DFT results

With r2SCAN+rVV10, we obtain for amorphous Si0.54Mg0.4B0.06O0.869N0.468 (remark: a learned potential made the glass) a harmonic heat capacity (100 K) of 0.251 J/(g K), a harmonic heat capacity (150 K) of 0.425 J/(g K), a harmonic heat capacity (200 K) of 0.571 J/(g K), a harmonic heat capacity (250 K) of 0.692 J/(g K), a harmonic heat capacity (300 K) of 0.789 J/(g K) and a harmonic heat capacity (400 K) of 0.931 J/(g K).